Calculated properties

When Ca2In4SiGe3 (space group Cm) is calculated with DFT-PBEsol, the mean distance from Ge to its 7 nearest neighbours is 2.887 Å and the mean distance from Si to its 7 nearest neighbours is 2.869 Å.